Computed values

When In₃Ga₃N₂P₂As₂ [P1] is calculated with GGA-PBEsol, the conventional cell volume is 237.0 Å³ and the number of formula units Z is 1.
We ran GGA-PBEsol on BaSrSb [P4/nmm] and found that its conventional cell volume (6 atoms) is 231.6 Å³.
When Zr₃Tl₂N₂ [R-3m] is calculated with r²SCAN, the conventional cell volume (hexagonal axes) is 365.0 Å³ and the number of formula units Z is 3.
When Na₂ScHf₂As₃S₂ [I4/mmm] is calculated with r2SCAN+rVV10, the conventional cell volume is 410.6 Å³, the number of atoms in the cell is 20 and the volume per atom is 20.53 Å³.